First-principles data

Formula	Symmetry	Theory	Result
Cs₃MnI₅	I4/mcm, tetragonal	r²SCAN+SOC	magnetocrystalline anisotropy coefficient -0.054 MJ/m³; E_MAE -0.14 meV per magnetic atom; magnetic polarization J (spin only) 0.14 T
V₃Se₄S₂	P6̄m2, hexagonal	r²SCAN+SOC	magnetocrystalline anisotropy coefficient -0.83 MJ/m³; E_MAE -0.31 meV per magnetic atom
Rb₂BaFeO₄	I4̄, tetragonal	r²SCAN+SOC	magnetocrystalline anisotropy coefficient 0.85 MJ/m³; E_MAE 0.84 meV per magnetic atom
CaFeSi₃	I4mm, tetragonal	r²SCAN+SOC	magnetocrystalline anisotropy coefficient 0.13 MJ/m³; E_MAE 0.065 meV per magnetic atom
Co₂NiPd₆	C2/m, monoclinic	r²SCAN+SOC	magnetocrystalline anisotropy coefficient 0.56 MJ/m³; E_MAE 0.14 meV per magnetic atom; magnetocrystalline anisotropy field μ₀H_A 2.1 T; κ (magnetic hardness) 1.25; theoretical limit of the magnetic energy product (BH)_max 89 kJ/m³; magnetic polarization J (spin only) 0.67 T
WMoCr14	P4/mmm	r²SCAN+SOC	magnetocrystalline anisotropy coefficient -0.18 MJ/m³; E_MAE -0.017 meV per magnetic atom
MnMoF₆	P1̄, triclinic	r²SCAN+SOC	magnetocrystalline anisotropy coefficient 0.42 MJ/m³; E_MAE 0.15 meV per magnetic atom
Cs2IrF6	P-3m1	r²SCAN+SOC	magnetocrystalline anisotropy coefficient -12.4 MJ/m³; E_MAE -13 meV per magnetic atom